DFT results

r2SCAN meta-GGA gives NaBaPt$_{2}$Pb$_{4}$ [Amm2] a nearest neighbours (Pt–Pb) of 2.85 Å, a nearest neighbours (Na–Pt) of 3.22 Å and a nearest neighbours (Ba–Pt) of 3.25 Å. r2SCAN meta-GGA predicts that K$_{3}$PO$_{4}$ [Pnma] has a vibrational free energy (50 K) of 65 meV/atom, a vibrational free energy (100 K) of 63 meV/atom, a vibrational free energy (200 K) of 48 meV/atom, a vibrational free energy (298 K) of 26 meV/atom, a vibrational free energy (600 K) of -79 meV/atom and a vibrational free energy (1000 K) of -273 meV/atom.